DFT results

Formula & Space group & System & Theory & Surface energy [J/m2] \\
\hline
NdIr$_2$Zn$_9$ & I4$_1$/amd & (211) facet & r2SCAN & 1.31 \\